DFT results

formula	space group	theory	density of states effective mass for electrons [mₑ]	effective DOS N_c (T = 300 K) [per cm³]	ΔE to next CB (same spin) [eV]	hole effective mass [mₑ]	valence band DOS mass [mₑ]	effective DOS N_v (T = 300 K) [per cm³]
Cu4W3MoO16 (copper tungsten molybdenum oxide)	P1, triclinic	DFT-r2SCAN	8.6	6.3e+20	0.03	7.5	9.0	6.8e+20